DFT results

r2SCAN gives PbFCl-type calcium hydride chloride (CaHCl) a C_V at 50 K of 12.0 J/(mol K), a C_V at 100 K of 31.5 J/(mol K), a C_V at 200 K of 45.3 J/(mol K), a C_V at 298 K of 52.8 J/(mol K), a C_V at 600 K of 65.7 J/(mol K) and a C_V at 1000 K of 71.1 J/(mol K).
r2SCAN+rVV10 gives Cd2As3I (space group C2/c) a vibrational entropy at 50 K of 48.6 J/(mol K), a vibrational entropy at 100 K of 110.4 J/(mol K), a vibrational entropy at 200 K of 196.8 J/(mol K), a vibrational entropy at 298 K of 252.6 J/(mol K), a vibrational entropy at 600 K of 355.2 J/(mol K) and a vibrational entropy at 1000 K of 430.8 J/(mol K).
r2SCAN gives Na3YF7 (space group Cm) an E_hull of 74 meV/atom, an E_coh per atom of 4.42 eV per atom, a N(E_F) of 0.07 per eV per atom, an unenhanced Sommerfeld coefficient γ of 1.6 mJ/(mol K²) and a mass density of 3.22 g/cm3.
PBEsol+DMFT predicts that a film, in (001) orientation, of TiErGe (~8 Å thick, outermost Er replaced by Gd) has a Sommerfeld parameter γ of 8.883 mJ/(mol K²).
r2SCAN predicts that SrPd4Ag (space group F-43m) has an E_hull of 43 meV/atom, an E_coh per atom of 3.85 eV per atom, a N(E_F) of 0.60 per eV per atom, an unenhanced Sommerfeld coefficient γ of 8.52 mJ/(mol K²) and a mass density of 9.32 g/cm3.
r2SCAN predicts that Ca6SeS5 (space group C2/m) has a C_V at 50 K of 53 J/(mol K), a C_V at 100 K of 166 J/(mol K), a C_V at 200 K of 253 J/(mol K), a C_V at 298 K of 277 J/(mol K), a C_V at 600 K of 294 J/(mol K) and a C_V at 1000 K of 298 J/(mol K).
PET-OMAD-S (machine-learned potential) gives LuNiSiN (space group P4/nmm) a lowest zone-center optical phonon frequency (negative if imaginary) of 79.62 cm^-1, an orientation-averaged linear thermal expansion coefficient α_L(300 K) of 12.67 10⁻⁶/K, a Gruneisen gamma at 300 K of 2.022, a constant-pressure heat capacity (Cp) at 300 K of 85.48 J/(mol K) and an entropy (298.15 K) of 101.92 J/(mol K).
r2SCAN gives Fe₂Y₃Si₃ (space group Cmcm) an E_hull of 39 meV/atom, an E_coh per atom of 5.10 eV per atom, a N(E_F) of 0.38 per eV per atom, an unenhanced Sommerfeld coefficient γ of 7.20 mJ/(mol K²) and a mass density of 5.09 g/cm3.